Computed values

DFT-HSE06 predicts that post-aragonite SrCO3 in Pmmn has a calculated least direct gap of 6.75 eV and a calculated band gap with spin-orbit coupling of 6.60 eV.